Computed values

We ran r2SCAN+U on K2NiF4-type Sr2VO4 and found that its enthalpy of formation is -3.01 eV atom⁻¹.

We ran DFT-PBEsol on YB2 (P6/mmm) (in the ScB2 lattice) and found that its ρ(300 K) is 16.3 μΩ·cm. As measured, unstrained YB2 (phase not stated) has a resistivity of 39 μΩ cm (298 K, probably sintered sample).

When Lu (P63/mmc) (-2% uniaxial deformation along [0001]) is calculated with DFT-PBE (remark: without LO-TO splitting), the highest phonon wavenumber at q = 0 (without LO–TO splitting) is 113 cm⁻¹.

We ran PBE+D3(BJ) on MoVS3Te (Pm) and found that its maximum local spin moment is 0.279 μB.

When Ba2PdPtH6 (I4/mmm) is calculated with DFT-HSE06, the enthalpy of formation is -0.62 eV atom⁻¹.

When FeAg (P4/mmm) is calculated with DFT-PBEsol, the electronic density of states near the Fermi level (within about 0.4 eV) is 0.909 states/eV per atom, the spin polarization near E_F is -66.92 % and the maximum local spin moment is 2.799 μB.

We ran DFT-r2SCAN on LaLuAl2O6 (R3) and found that its crystal density is 7.32 g cm⁻³, its energy relative to competing phases is 58 meV per atom and its E_coh per atom is 6.81 eV atom⁻¹.

When AlIBr4 (C2/c) is calculated with DFT-HSE06, the theoretical minimum direct band gap is 2.48 eV.

When La3Zn (Pm-3m) is calculated with DFT-r2SCAN, the crystal density is 6.60 g cm⁻³, the energy relative to competing phases is 104 meV per atom, the E_coh per atom is 3.39 eV atom⁻¹ and the density of states at the Fermi energy is 1.11 per eV per atom.

We ran DFT-r2SCAN on delta-TiH2 (Fm-3m) and found that its crystal density is 3.88 g cm⁻³, its energy relative to competing phases is -64 meV per atom, its E_coh per atom is 3.66 eV atom⁻¹ and its density of states at the Fermi energy is 0.50 per eV per atom. Experiment gives it a density of 3.75 g/cm³ (fcc). Experiment gives TiH2 (phase not stated) a cohesive energy of 3.59 eV per atom.

When a sheet of PtS2 (P-3m1) (number of layers: 4) is calculated with rev-vdW-DF2, the energy of cleavage is 0.43 J/m2.

When LiNiFe2F8 (P-1) is calculated with r2SCAN+U, the maximum on-site magnetic moment is 4.08 μB, the saturation magnetic polarisation J_s is 0.60 T and the energy gain of the FM state over the most stable alternative spin configuration is -27 meV per magnetic atom.